DFT results

Cu2GaAlSe2S2 (C2) | r²SCAN (remark: signs depend on the cell's orientation) | electronic part of the linear electro-optic coefficient r43: 0.97 pm/V | electronic part of the linear electro-optic coefficient r32: 0.97 pm/V | electronic part of the linear electro-optic coefficient r61: -0.55 pm/V | electronic part of the linear electro-optic coefficient r12: -0.55 pm/V | electronic part of the linear electro-optic coefficient r22: 0.42 pm/V | electronic part of the linear electro-optic coefficient r41: 0.34 pm/V
ZnO (zinc(II) oxide) (P63mc) | r²SCAN (remark: signs depend on the cell's orientation) | electronic part of the linear electro-optic coefficient r33: 4.80 pm/V | electronic part of the linear electro-optic coefficient r13: -2.24 pm/V | electronic part of the linear electro-optic coefficient r51: -2.24 pm/V
Ti2Sn3O10 (Cmm2) | r²SCAN (remark: signs depend on the cell's orientation) | electronic part of the linear electro-optic coefficient r42: -0.03 pm/V | electronic part of the linear electro-optic coefficient r51: 0.00 pm/V | electronic part of the linear electro-optic coefficient r23: -0.03 pm/V | electronic part of the linear electro-optic coefficient r13: 0.00 pm/V | electronic part of the linear electro-optic coefficient r33: 0.00 pm/V
ordered Mg0.5Zn0.5O (P3m1) | r²SCAN (remark: signs depend on the cell's orientation) | electronic part of the linear electro-optic coefficient r13: -0.45 pm/V | electronic part of the linear electro-optic coefficient r51: -0.43 pm/V | electronic part of the linear electro-optic coefficient r22: 0.60 pm/V | electronic part of the linear electro-optic coefficient r33: 0.75 pm/V
Nd3GaO6 (Cmc21) | r²SCAN (remark: signs depend on the cell's orientation) | electronic part of the linear electro-optic coefficient r33: 0.59 pm/V | electronic part of the linear electro-optic coefficient r51: -0.38 pm/V | electronic part of the linear electro-optic coefficient r23: -0.31 pm/V | electronic part of the linear electro-optic coefficient r13: -0.39 pm/V | electronic part of the linear electro-optic coefficient r42: -0.30 pm/V
CaZr(SO4)3 (R3c) | r²SCAN (remark: signs depend on the cell's orientation) | electronic part of the linear electro-optic coefficient r13: -0.44 pm/V | electronic part of the linear electro-optic coefficient r22: -0.57 pm/V | electronic part of the linear electro-optic coefficient r33: 0.48 pm/V | electronic part of the linear electro-optic coefficient r51: -0.44 pm/V